According to BEEF-vdW, KGaSi in P63/mmc has an atomic volume of 28.2 Å³/atom.